Formula	Space group	Functional	Result
dipotassium tetrabromopalladate	P4/mmm, #123	PET-OMAD-S (machine-learned potential)	unit-cell volume 231.5 Å³; number of atoms in the cell 7; volume per atom 33.07 Å³
ordered Sn0.75Ge0.25S	R3, #146	r²SCANh	unit-cell volume (hexagonal axes, 192 atoms) 4848 Å³
ordered BaGa0.5Al0.5	R3m, #160	DFT-HSE06	unit-cell volume (hexagonal axes) 490.0 Å³; number of atoms in the cell 12
AgLi2NaS2	Ibam, #72	DFT-PBE	unit-cell volume 462.7 Å³; number of formula units Z 4